First-principles data

When Y2SI in R-3m is calculated with r2SCAN meta-GGA, the E_form is -1.54 eV per atom.